Simulation summary

r2SCAN meta-GGA predicts that VCo12Ni10B6 (Fm-3m) has a cell volume per atom of 9.6 A^3/atom.
r2SCAN+U gives MoMnF₆ (R3̄, #148) a N_V (300 K) of 1e+21 per cm³, a spacing between the uppermost valence band and the next one of like spin of 0.00 eV and an energy offset to the valence-band maximum of the other spin channel of 0.03 eV.
r2SCAN meta-GGA predicts that Ta₂MnSrN₄ (Cmcm, #63) has a stiffness coefficient c11 of 332 GPa, a stiffness coefficient c12 of 153 GPa, a stiffness coefficient c13 of 107 GPa, a stiffness coefficient c22 of 398 GPa, a stiffness coefficient c23 of 121 GPa and a stiffness coefficient c33 of 357 GPa.
r2SCAN+rVV10 shifted to the HSE06 gap gives Bi₂GaNaRb₂ (Ibam, #72) a computed absorption threshold measured from the band-gap energy of 0.19 eV, a direct absorption onset at α = 10 μm⁻¹ of 1.35 eV, a direct optical absorption coefficient α at λ = 589 nm of 36 per μm and an ideal solar cell efficiency for a 0.5 μm thick absorber with direct absorption only of 21.1 %.
PET-OMAD-S (machine-learned potential) gives Ag₅MgSr (I4̄m2, #119) (ε_[001] = +1.5%, uniaxial) a lowest zone-center optical phonon frequency (negative if imaginary) of 63.88 cm^-1.
r2SCAN with HSE06 band edges gives Nb replacing W in W₂GaLiO₈ (P2/c, #13) a ZPL position for electron capture by a center of charge 0 of 3.60 eV.
r2SCAN+U predicts that CoNa₂GeO₄ (Pmn2₁, #31) (at T = 300 K) has a force from third-order IFCs as % of that from second-order IFCs at classical thermal displacements of 18, a percentage share of four-phonon interactions in the scattering of heat-conducting phonons of 8 and a percent of lattice heat conduction due to interband phonon tunneling of 3.
r2SCAN meta-GGA gives Mg₄B₆O₁₂Se (I4̄3m, #217) an electric field gradient V_zz at Se of 0.00 ×10²¹ V/m².